{"formula": "AgAlO2", "sg": "P63/mmc", "case": "+3.38% shear strain between [11-20] and [0001]", "xc": "DFT (r2SCAN)", "lowest optical phonon at the zone centre (negative if imaginary) [cm⁻¹]": 49.12, "mean lattice thermal conductivity at 300 K [W/(m K)]": 42.04, "lattice thermal conductivity across the c axis at 300 K [W/(m K)]": 45.22, "lattice thermal conductivity along the c axis at 300 K [W/(m K)]": 35.66, "mean lattice thermal conductivity at 300 K with a single isotope of each element [W/(m K)]": 42.60}
{"formula": "hexagonal ZrHfCSe", "sg": "#187", "xc": "DFT (PBEsol)", "lowest optical phonon at the zone centre (negative if imaginary) [cm⁻¹]": 82.86, "resistivity from phonons at 300 K (in the basal plane) [μΩ cm]": 11.81, "resistivity from phonons at 300 K (along c) [μΩ cm]": 19.78, "electron-phonon coupling constant λ": 0.118, "electrons' mean free path at 300 K [nm]": 26.00}
{"formula": "orthorhombic NiCo3Rh2Ti2", "sg": "#69", "case": "under uniaxial strain of +2.4% in the [001] direction, other dimensions fixed", "xc": "DFT (PBEsol)", "lowest optical phonon at the zone centre (negative if imaginary) [cm⁻¹]": 100.5}
{"formula": "trigonal Zn2Pt3Sb", "sg": "#164", "xc": "DFT (PBEsol)", "lowest optical phonon at the zone centre (negative if imaginary) [cm⁻¹]": 61.15}
{"formula": "LaPtAl4Ge2", "sg": "R-3m", "xc": "hybrid DFT (HSE06)", "lowest optical phonon at the zone centre (negative if imaginary) [cm⁻¹]": 62.90}
{"formula": "cubic ZnCd3O4", "sg": "#215", "case": "(110)-plane biaxial strain: -0.5%", "xc": "DFT (PBEsol)", "lowest optical phonon at the zone centre (negative if imaginary) [cm⁻¹]": 71.53}
{"formula": "27R-silicon carbide", "case": "under uniaxial strain of +1.5% in the [1-100] direction", "xc": "non-SCC DFTB (tight binding)", "lowest optical phonon at the zone centre (negative if imaginary) [cm⁻¹]": 100.5}
{"formula": "monoclinic SnGa2CdO6", "sg": "#15", "xc": "MACE-MPA-0 (machine-learned potential)", "lowest optical phonon at the zone centre (negative if imaginary) [cm⁻¹]": 59.42}